InF2 (C2/c) was studied in r2SCAN, where its electron density of states mass equals 0.54 m_e, its effective density of conduction states at 300 K equals 9.9e+18 per cm³, its distance to the next conduction band equals 2.23 eV, its hole mass equals 1.2 m_e, its hole density of states mass equals 1.8 m_e and its effective density of valence states at 300 K equals 5.8e+19 per cm³.
Li6OsN4 (P4_2/nmc) was studied in r2SCAN, where its electron density of states mass equals 10 m_e, its effective density of conduction states at 300 K equals 8.1e+20 per cm³, its distance to the next conduction band of its spin equals 0.08 eV, its hole mass equals 7.4 m_e, its hole density of states mass equals 16 m_e and its effective density of valence states at 300 K equals 1.7e+21 per cm³.